Formula  Symmetry  Functional  Effective mass of holes in the b direction [m₀]  Hole effective mass at 4° from the a axis [m₀]  Hole effective mass at 4 degrees from the direction perpendicular to the ab plane [m₀]
Rb2Hf6O13  C2/m  DFT (r2SCAN)  4.3  36  48